HSE06 run on L12 FePt3 finished: volume of the conventional unit cell (4 atoms) = 58.96 Å³
PBEsol run on Hf2Nb5 (space group R-3m) finished: volume of the conventional unit cell (hexagonal axes) = 388.2 Å³, number of atoms in the cell = 21
r2SCAN run on NbMo2Pt (space group P4/mmm) finished: volume of the conventional unit cell = 64.04 Å³, number of formula units Z = 1
r2SCAN+rVV10 run on Cu3Te2Se (space group Cmcm) finished: volume of the conventional unit cell = 557.5 Å³, number of atoms in the cell = 24
r2SCAN run on AlMo3N5 (space group Pmn21) finished: volume of the conventional unit cell (Z = 2) = 182.9 Å³
SCAN run on SrGeH6 (space group Fm-3m) finished: volume of the conventional unit cell (32 atoms) = 521.4 Å³
r2SCAN run on Sr2SbF (space group Pmmn) finished: volume of the conventional unit cell = 241.1 Å³, number of atoms in the cell = 8, volume per atom = 30.14 Å³
PBE run on wurtzite GaSb (space group P63mc) finished: volume of the conventional unit cell = 120.0 Å³, number of atoms in the cell = 4, volume per atom = 30.00 Å³
PBEsol run on LiTaO3 (space group Pm-3m) finished: volume of the conventional unit cell (Z = 1) = 60.80 Å³
r2SCAN run on Al6HfIn4Ti (space group I-42m) finished: volume of the conventional unit cell = 474.0 Å³, number of formula units Z = 2
PBE run on NiPt2Sb3Zn3 (space group P3m1) finished: volume of the conventional unit cell (Z = 1) = 175.9 Å³
PET-OMat-S (machine-learned potential) run on NbNiGe (space group P-62m) finished: volume of the conventional unit cell (Z = 3) = 131.0 Å³, volume per atom = 14.56 Å³
r2SCAN run on Gd2Ni2Zn (space group P4/mbm) finished: volume of the conventional unit cell (10 atoms) = 190.3 Å³, volume per atom = 19.03 Å³
r2SCAN run on Ta2Se (space group C2/m) finished: volume of the conventional unit cell (24 atoms) = 443.5 Å³, volume per atom = 18.48 Å³
PET-OMat-S (machine-learned potential) run on Ru4GeSi3 (space group R3) finished: volume of the conventional unit cell (hexagonal axes, 24 atoms) = 326.6 Å³
r2SCAN run on HfMo2Te2O12 (space group P-421c) finished: volume of the conventional unit cell (Z = 2) = 477.0 Å³
PBEsol run on RbHBrI (space group Pm) finished: volume of the conventional unit cell (Z = 1) = 162.3 Å³
PBE run on F4Sn (space group I4122) finished: volume of the conventional unit cell = 1096 Å³, number of atoms in the cell = 40
GFN1-xTB (tight binding) run on AlInP2 (space group Ima2) finished: volume of the conventional unit cell = 760.6 Å³, number of atoms in the cell = 32
r2SCAN run on GeSi5 (space group Fmm2) finished: volume of the conventional unit cell (Z = 8) = 1039 Å³
EAM (force field) run on NiAl2 (space group P-3m1) (remark: doubtful: it relaxed to a cell whose proportions differ from the given one's by over 8%) finished: volume of the conventional unit cell (3 atoms) = 44.54 Å³
r2SCAN+rVV10 run on In3S2Se2 (space group Cm) finished: volume of the conventional unit cell (28 atoms) = 724.6 Å³
r2SCAN run on TiO2 (space group Fd-3m) finished: volume of the conventional unit cell = 581.3 Å³, number of formula units Z = 8, volume per atom = 24.22 Å³
MACE-MPA-0 (machine-learned potential) run on InKMg2S4 (space group I-42m) finished: volume of the conventional unit cell = 414.6 Å³, number of formula units Z = 2, volume per atom = 25.91 Å³
LDA run on GeO2Sn (space group P4/nmm) finished: volume of the conventional unit cell = 119.1 Å³, number of formula units Z = 2
PBEsol run on HgI3K (space group Pm-3m) finished: volume of the conventional unit cell (5 atoms) = 205.0 Å³
r2SCAN+rVV10 run on NaAg2AsCl6 (space group R3) finished: volume of the conventional unit cell (hexagonal axes, Z = 3) = 705.3 Å³
HSE06 run on BaLiP (space group P63/mmc) finished: volume of the conventional unit cell = 152.4 Å³, number of atoms in the cell = 6
r2SCAN run on NdRbTe2 (space group R-3m) finished: volume of the conventional unit cell (hexagonal axes) = 478.2 Å³, number of formula units Z = 3
r2SCAN run on Co4HfRh (space group F-43m) finished: volume of the conventional unit cell (24 atoms) = 306.0 Å³
r2SCAN run on Ag4F10Sn (space group I4/m) finished: volume of the conventional unit cell (Z = 2) = 398.1 Å³
r2SCAN run on GeMgPt4Zn2 (space group P4/mmm) finished: volume of the conventional unit cell (8 atoms) = 117.7 Å³